DFT results

Q: What does DFT-PBEsol give for GdS6ScY2 (C2/m)?
A: The density is 4.441 g/cm³, the mean distance to the nearest neighbour is 2.617 Å, the lattice constant a is 12.07 Å, the lattice constant b is 3.724 Å, the lattice constant c is 9.541 Å and the β of the conventional cell is 93.38 °.

Q: What does DFT-r2SCAN give for Sr(SCN)2 (C2/c)?
A: The electron mass (along b) is 1.1 m_e, the electron mass (at 17° from a) is 3.5 m_e and the electron mass (at 17° from the normal to the ab plane) is 6.1 m_e.

Q: What does DFT-r2SCAN give for C2NiSc (Amm2)?
A: The elastic constant (C44) is 145 GPa, the elastic constant (C55) is 82.1 GPa and the elastic constant (C66) is 73.4 GPa.

Task: estimate the r2SCAN+U shifted to the HSE06 gap result for BaLaFeO4 (I4mm).
Answer: refractive index at 589 nm (across c) 2.20 and refractive index at 589 nm (along c) 2.24

Task: estimate the DFT-PBEsol result for B6W2Zr (R-3m).
Answer: energy of formation -0.6 eV per atom

Q: What does r2SCAN+rVV10 give for C20H10CoN12 (P-1)?
A: The elastic constant (C11) is 32.5 GPa, the elastic constant (C12) is 8.9 GPa, the elastic constant (C13) is 9.4 GPa, the elastic constant (C22) is 29.2 GPa, the elastic constant (C23) is 12.3 GPa and the elastic constant (C33) is 27.5 GPa.

Q: What does DFT-HSE06 give for the Zr(Lu) defect in Ba3Lu4O9 (R3) (at (0, 0, 0.3), Wyckoff 3a) (remark: further charges may be stable)?
A: The transition level above valence band (+1/0) is 4.52 eV and the transition level below conduction band (+1/0) is 0.57 eV.

Q: What does r2SCAN+rVV10 give for hexagonal MoP(10-10) on a tetragonal NiF2(110) substrate (remark: this method failed a lab check: work of separation)?
A: The work of separation is 0.74 J/m².

Task: estimate the DFT-HSE06 result for Cs2AgAuBr2Cl4 (I4/mmm).
Answer: calculated least direct gap 1.10 eV, calculated band gap with spin-orbit coupling 1.03 eV and calculated least direct gap with spin-orbit coupling 1.15 eV

Task: estimate the MACE-MPA-0 (machine-learned potential) result for LuSiTi (P4/nmm).
Answer: volume 19 Å³ per atom

Task: estimate the r2SCAN+U result for CaCu3O4 (Pm-3n).
Answer: strength of the strongest infrared line 1868 km/mol per formula unit, strength per volume of all the infrared lines 44.63 km/mol per Å³, share of the strongest infrared line in the strength of all 49 % and highest vibration at Γ, without the longitudinal shift 567 cm⁻¹

Task: estimate the DFT-r2SCAN result for Al6Ni (Cmcm).
Answer: permittivity at 633 nm (ε1) -32 and permittivity at 633 nm (ε2) 27

Task: estimate the DFT-r2SCAN result for Bi2MnNa3S6 (C2/m).
Answer: band centre from the valence band top (filled shells, S 3p) -2.45 eV

Task: estimate the DFT-r2SCAN result for Cu3FePt12 (P4/mmm).
Answer: elastic constant (C11) 320 GPa, elastic constant (C12) 206 GPa, elastic constant (C13) 210 GPa, elastic constant (C33) 317 GPa, elastic constant (C44) 103 GPa and elastic constant (C66) 101 GPa

Task: estimate the r2SCAN+U result for LaAg2CuF8 (P-1).
Answer: plasma frequency 0.73 eV, rms Fermi velocity 0.83 ×10⁵ m/s, resistivity times mean free path 80.7 ×10⁻¹⁶ Ω m², lowest plasma frequency 0.41 eV, highest plasma frequency 1.03 eV and resistivity times mean free path along best axis 42.5 ×10⁻¹⁶ Ω m²

Q: What does DFT-HSE06 give for BCo2ScSi (I4mm)?
A: The calculated band gap is 0.0 eV.

Q: What does r2SCAN+rVV10 give for S2Te3Y6Zn (C2/m)?
A: The colour CIELAB (L*) is 62, the colour CIELAB (a*) is 3, the colour CIELAB (b*) is 6 and the colour CIELAB (C*) is 7.

Task: estimate the DFT-r2SCAN result for HoAsO4 (I41/amd) (at 600 K).
Answer: lattice thermal conductivity (a) 5.0 W/(m K), lattice thermal conductivity (b) 5.0 W/(m K) and lattice thermal conductivity (c) 6.2 W/(m K)

Q: What does r2SCAN+rVV10 with HSE06 band edges give for O on Se's site in β-GeSe2 (P21/c) (site 4e at 0.43 0.17 0.4, in the growth that favours it most)?
A: The formation energy with Fermi level at valence band top (charge 0) is 0.49 eV, the formation energy with Fermi level at valence band top (charge -1) is 3.13 eV and the formation energy with Fermi level at valence band top (charge -2) is 5.12 eV.

Q: What does r2SCAN+U give for CsNpBr6 (R-3m)?
A: The sizes of spin moments (with spin-orbit coupling, Np) is 2.29 μB.

Task: estimate the DFT-r2SCAN result for BaO3 (Aea2) (T/K = 300).
Answer: frequency below which heat is carried (50%) 45 cm-1 and frequency below which heat is carried (90%) 93 cm-1

Task: estimate the BEEF-vdW result for Mo4Nb (P-1).
Answer: volume 16 Å³ per atom

Task: estimate the r2SCAN with the gap of HSE06, with independent particles result for Dy2Ti2O7 (Fd-3m).
Answer: film's extinction coefficient k at 193 nm 0.90 and film's refractive index n at 193 nm 1.93

Task: estimate the r2SCAN with HSE06 band edges result for the La(V) defect in ILaO9V2 (Pbcm) (Wyckoff position 4c at (0.47, 0.25, 0)).
Answer: zero phonon line (electron capture at charge -1) 2.27 eV, relaxation energy (electron capture at charge -1) 0.58 eV, mean phonon energy (electron capture at charge -1) 60 meV, lower bound on the Huang Rhys factor (electron capture at charge -1) 9.7, classical barrier to nonradiative capture (electron capture at charge -1) 1.24 eV and emission peak if radiative (electron capture at charge -1) 1.69 eV